Calculated properties

TlPO4 (Cmcm) was studied in r²SCAN, where its calculated Eg equals 1.43 eV.
Pd₂PtCu₅ (Cmmm) (fixed Pd₂PtNi₅ cell) was studied in r²SCAN, where its density of states within about 0.2 eV of the Fermi energy equals 0.463 states/eV per atom.
Within r²SCAN+rVV10 shifted to the HSE06 gap, K₃GdCl₆ (P2₁/c) is found to have a long-wavelength refractive index of 1.58, an electronic part of the relative permittivity (εel) of 2.49, a real part of the complex refractive index at 589 nm of 1.59, a birefringence Δn at long wavelengths of 0.005, a Δn at 589 nm of 0.005 and an Abbe coefficient of 57.
Within r²SCAN+rVV10, silver (110)/1L-α-In₂Se₃ (octahedral indium down) is found to have an unrelaxed work of adhesion of 0.929 J/m^2, an interface distance d of 2.294 Å, a WF of the contact of 4.184 eV and a ΔE_vac on adding the sheet of -0.323 eV.
Within r²SCAN+rVV10, NiAs-type ScTe is found to have a calculated Eg of 0.00 eV.
cubic lanthanum oxide (110) on top of body-centered cubic tungsten (110) was studied in r²SCAN+rVV10 (remark: carriers leaked into the film; an idealized interface; this method failed its lab check), where its inverse interfacial capacitance density in the static limit equals -0.6 m²/F and its EOT increase with ions allowed to relax equals -0.2 Å.
Within r²SCAN, the Ni–Sc antisite pair in ScNiP (Pnma) (charge: 0) is found to have a site-exchange energy for two neighboring atoms of 3.83 eV.
Within r²SCAN+rVV10 with HSE06 band edges, the Y₅Si₃ (0001)/hexagonal cadmium sulfide (0001)A contact (remark: this method failed a lab check: a barrier's change between two metals on one substrate) is found to have a Schottky barrier to the conduction band of -0.00746 eV and a Schottky barrier to the valence band of 2.20 eV.
Within r²SCAN, Nd₃CuSnS₇ (P6₃) is found to have an electronic part of the relative permittivity (εel) of 7.03, a lattice contribution to the permittivity ε_latt of 7.98, a RI of 2.65, a birefringence Δn of 0.055, a reflectance R (hν < Eg) of 0.204 and an electronic polarisability of 43.7 Å³ per formula unit.
Within r²SCAN+rVV10, a neutral indium vacancy defect in LaInO (P4/nmm) is found to have a vacancy-induced Δμ_tot of 0.00 μ_B.
Within DD-RSH-CAM, Al on Be's site in ZnBeSi2N4 (I-4) is found to have a (+/0) charge transition level above the VBM of 5.52 eV and a donor ionization energy (+/0) of 0.07 eV.
Within r²SCAN, Ba₂AgZn₇ (P4̄m2) is found to have a volume per atom of 22.2 A^3/atom.